GeIrSe (No. 14), element: Ge / r²SCAN+rVV10, harmonic / r2SCAN+vdW rms vibrational amplitude of Ge per Cartesian direction at 298 K 0.063 Å